DFT results

Within r2SCAN, tetragonal Pt9Si (space group P4/nmm) is found to have a cell volume of 624.4 Å³ and a number of atoms in the cell of 40.
tetragonal LuNi (space group I41/amd) was studied in r2SCAN, where its unit-cell volume (Z = 8) equals 296.2 Å³.
Within r2SCAN, Mg2Pd3Zn (space group P4/mmm) is found to have a unit cell volume (6 atoms) of 90.54 Å³ and a volume per atom of 15.09 Å³.
rhombohedral MgCd2ZnS4 (space group R3m) was studied in PBEsol, where its volume of the unit cell (hexagonal axes) equals 546.1 Å³ and its number of formula units Z equals 3.
monoclinic Sn7F16 (space group C2/c) was studied in r2SCAN+rVV10, where its unit-cell volume (Z = 4) equals 1517 Å³.
Within HISS, YZrTiNi9 (space group R3m) is found to have a volume of the unit cell (hexagonal axes, 36 atoms) of 463.9 Å³.
tetragonal Al2AsPO8 (space group I-4) was studied in PBEsol, where its conventional cell volume (Z = 4) equals 767.8 Å³ and its volume per atom equals 16.00 Å³.
Within HSE06, Rb2SbSnH (space group P21/m) is found to have a volume of the unit cell of 356.0 Å³ and a number of atoms in the cell of 10.
Within r2SCAN, trigonal LaCuCdAs2 (space group P3m1) is found to have a unit cell volume (5 atoms) of 116.4 Å³ and a volume per atom of 23.28 Å³.
Within rVV10, monoclinic ZrHfSe2Te2 (space group P2/m) is found to have a volume of the unit cell of 173.0 Å³ and a number of atoms in the cell of 6.
monoclinic Hg3VO2F6 (space group C2/m) was studied in r2SCAN+U+rVV10, where its unit-cell volume equals 337.0 Å³ and its number of atoms in the cell equals 24.
Within r2SCAN+U, Ba3Mn2IrO9 (space group R-3m) is found to have a unit cell volume (hexagonal axes, Z = 3) of 604.8 Å³.
Cd4Zn2S3Se3 (space group P3m1) was studied in LDA, where its unit-cell volume (Z = 1) equals 287.5 Å³.
orthorhombic ZrNb2SiC (space group Cmcm) was studied in r2SCAN, where its unit cell volume (Z = 4) equals 304.2 Å³.
cubic IrRhCdIn (space group F-43m) was studied in rSCAN, where its cell volume V equals 263.4 Å³ and its number of atoms in the cell equals 16.
Within PET-MAD-S 1.6 (machine-learned potential), In3GaP2As2 (space group Cm) is found to have a volume of the unit cell of 409.6 Å³, a number of formula units Z of 2 and a volume per atom of 25.60 Å³.
orthorhombic NbMoTi2O8 (space group C222) was studied in r2SCAN, where its volume of the unit cell (Z = 2) equals 295.7 Å³.
Within r2SCAN+U, MnTiIrO6 (space group Pc) is found to have a unit cell volume (72 atoms) of 732.2 Å³.
Within r2SCAN+rVV10, Ca2LaZn2Ge2 (space group R-3m) is found to have a unit cell volume (hexagonal axes, 21 atoms) of 546.8 Å³ and a volume per atom of 26.04 Å³.
monoclinic MgZn2CdS3Se (space group Cm) was studied in PET-OMAD-S (machine-learned potential), where its unit cell volume equals 353.1 Å³, its number of formula units Z equals 2 and its volume per atom equals 22.07 Å³.
HfWO4 (space group P4/mmm) was studied in PBEsol, where its conventional cell volume equals 61.00 Å³ and its number of formula units Z equals 1.
monoclinic ZrSn3S8 (space group P2/m) was studied in MACE-MPA-0+D3(BJ) (machine-learned potential), where its volume of the conventional unit cell (12 atoms) equals 266.1 Å³.
hexagonal BaZn2Sn3 (space group P6/mmm) was studied in PBEsol, where its conventional cell volume (6 atoms) equals 155.4 Å³.
tetragonal VTaSi (space group P4/nmm) was studied in HSE06, where its volume of the conventional unit cell (Z = 2) equals 92.11 Å³ and its volume per atom equals 15.35 Å³.